{"compound": "CaCu2Zn2", "space_group": "I4/mmm, tetragonal", "method": "GGA-PBEsol", "ρ(300 K) [μΩ-cm]": 9.1}